Simulation summary

DFT (r2SCAN) predicts that TaNb6W5 (No. 71) has a calculated E_gap of 0.0 eV.
GW (G0W0 from r²SCAN) gives Tl2TeCl6 (No. 225) a calculated E_gap of 4.0 eV.
DFT (r2SCAN) predicts that Zr5CuBi3 (No. 193) has a calculated E_gap of 0.0 eV.
MS-PBEl gives Ni6AlTe2 (I4mm) (-1.5% uniaxial strain along [001]) a calculated E_gap of 0.0 eV.
DFT (r2SCAN) gives orthorhombic CaCl2 (No. 58) a calculated E_gap of 6.0 eV. As measured, it has a band gap of 10.5 eV (single crystal, XPS and quantum yield).
DFT (PBEsol) gives CaLaIrRuSn2 (Pmm2) a calculated E_gap of 0.0 eV.
HSE12 gives LaPtSbO6 (No. 149) (-1.6% biaxial strain in the (0001) plane) a calculated E_gap of 4.8 eV.
hybrid DFT (HSE06) gives Na3LiTc2O6 (No. 12) a calculated E_gap of 3.5 eV.